Crystal	Symmetry	Functional	Result
Mg₃Pd₃Sc	R3m	r²SCAN	minimum scandium–palladium bond distance d_min 2.62 Å; minimum magnesium–palladium bond distance d_min 2.63 Å
GaGe₄La₂Pt₃	P4̄m2	r²SCAN	minimum platinum–germanium bond distance d_min 2.48 Å; minimum gallium–germanium bond distance d_min 2.60 Å; minimum lanthanum–germanium bond distance d_min 3.32 Å
As₃K₂Mn₃O₁₂	C2/c	r²SCAN+U	minimum arsenic–oxygen bond distance d_min 1.67 Å; minimum manganese–oxygen bond distance d_min 1.97 Å; minimum potassium–oxygen bond distance d_min 2.57 Å
Pt₄RhTa	C2/m	r²SCAN	Pt–Pt nearest-neighbor distance 2.76 Å; minimum rhodium–platinum bond distance d_min 2.76 Å; minimum tantalum–platinum bond distance d_min 2.77 Å
In₆La₅Sc	Immm	r²SCAN	minimum scandium–indium bond distance d_min 3.12 Å; minimum lanthanum–indium bond distance d_min 3.30 Å
RbMgHgBr5	C2/c	r²SCAN+rVV10	minimum magnesium–bromine bond distance d_min 2.60 Å; minimum mercury–bromine bond distance d_min 2.63 Å; minimum rubidium–bromine bond distance d_min 3.35 Å
PdPt2B2	Cc	r²SCAN	minimum platinum–boron bond distance d_min 2.13 Å; minimum palladium–boron bond distance d_min 2.18 Å
CuF₆Zr	P1̄	r²SCAN	minimum copper–fluorine bond distance d_min 1.92 Å; minimum zirconium–fluorine bond distance d_min 1.98 Å
Al₄Cu₄Sr	I4/m	r²SCAN	minimum copper–aluminum bond distance d_min 2.41 Å; minimum strontium–copper bond distance d_min 3.19 Å
AuGaNb	P2₁/m	r²SCAN	minimum gold–gallium bond distance d_min 2.67 Å; minimum niobium–gallium bond distance d_min 2.67 Å
In₂SiSr₈	Immm	r²SCAN	minimum strontium–silicon bond distance d_min 3.16 Å; minimum strontium–indium bond distance d_min 3.58 Å; Sr–Sr nearest-neighbor distance 3.63 Å
As₇Mn₃	Im3̄m	r²SCAN	minimum manganese–arsenic bond distance d_min 2.50 Å
S₃Sr₂Y	P3̄m1	r²SCAN	minimum yttrium–sulfur bond distance d_min 2.82 Å; minimum strontium–sulfur bond distance d_min 2.96 Å
beta-tridymite O₂Si	-	r²SCAN	minimum silicon–oxygen bond distance d_min 1.60 Å
FeKSe₃Zr	P2₁/m	r²SCAN+rVV10	minimum iron–selenium bond distance d_min 2.42 Å; minimum zirconium–selenium bond distance d_min 2.70 Å; minimum potassium–selenium bond distance d_min 3.23 Å
Bi₄CaLa₂Y	P2/m	r²SCAN+rVV10	minimum yttrium–bismuth bond distance d_min 3.19 Å; minimum calcium–bismuth bond distance d_min 3.23 Å; minimum lanthanum–bismuth bond distance d_min 3.27 Å
KTl2AgCl4	Imma	r²SCAN+rVV10	minimum silver–chlorine bond distance d_min 2.78 Å; minimum potassium–chlorine bond distance d_min 3.01 Å; minimum thallium–chlorine bond distance d_min 3.09 Å
As₂Ir₂K	I4/mmm	r²SCAN	minimum iridium–arsenic bond distance d_min 2.44 Å; minimum potassium–arsenic bond distance d_min 3.45 Å
Rb₂NaZn₂H₅C₄O₁₄	P2₁/c	r²SCAN+rVV10	minimum hydrogen–oxygen bond distance d_min 0.99 Å; minimum carbon–oxygen bond distance d_min 1.27 Å; minimum zinc–oxygen bond distance d_min 1.99 Å; minimum sodium–oxygen bond distance d_min 2.31 Å; minimum rubidium–oxygen bond distance d_min 2.79 Å
AuGaIrLa₂	P2₁/m	r²SCAN	minimum iridium–gallium bond distance d_min 2.49 Å; minimum gold–gallium bond distance d_min 2.73 Å; minimum lanthanum–iridium bond distance d_min 2.92 Å
FrCdCmTe3	Cmcm	r²SCAN+rVV10	minimum cadmium–tellurium bond distance d_min 2.80 Å; closest curium–tellurium separation 3.16 Å; minimum francium–tellurium bond distance d_min 3.88 Å
F₁₀I₆Rb₆Sn₅	C2/m	r²SCAN+rVV10	minimum tin–fluorine bond distance d_min 2.06 Å; minimum rubidium–fluorine bond distance d_min 2.74 Å; minimum tin–iodine bond distance d_min 3.14 Å
Cr₃V	Cmcm	r²SCAN	minimum vanadium–chromium bond distance d_min 2.54 Å; Cr–Cr nearest-neighbor distance 2.55 Å
GdNiBr	P-3m1	r²SCAN+rVV10	Ni–Ni nearest-neighbor distance 2.28 Å; minimum gadolinium–nickel bond distance d_min 2.91 Å; minimum gadolinium–bromine bond distance d_min 2.97 Å
F₃PS	P2₁/c	r²SCAN+rVV10	minimum phosphorus–fluorine bond distance d_min 1.54 Å; minimum phosphorus–sulfur bond distance d_min 1.87 Å
KC4N3	P-1	r²SCAN	minimum carbon–nitrogen bond distance d_min 1.16 Å; C–C nearest-neighbor distance 1.40 Å; minimum potassium–nitrogen bond distance d_min 2.86 Å
CuGeAs2	I-42d	r²SCAN	minimum copper–arsenic bond distance d_min 2.35 Å; minimum germanium–arsenic bond distance d_min 2.45 Å
O₆Sc₅	C2/m	r²SCAN	minimum scandium–oxygen bond distance d_min 2.14 Å
N₂OSc₃	Immm	r²SCAN	minimum scandium–nitrogen bond distance d_min 2.20 Å; minimum scandium–oxygen bond distance d_min 2.24 Å
La3GaI3	I4132	r²SCAN+rVV10	minimum lanthanum–gallium bond distance d_min 3.02 Å; minimum lanthanum–iodine bond distance d_min 3.32 Å
Ruddlesden–Popper O₇Ru₂Sr₃	Ccce	r²SCAN	minimum ruthenium–oxygen bond distance d_min 1.98 Å; minimum strontium–oxygen bond distance d_min 2.47 Å
LiO₂Pu	P2₁/c	r²SCAN+U	minimum lithium–oxygen bond distance d_min 1.86 Å; minimum plutonium–oxygen bond distance d_min 2.30 Å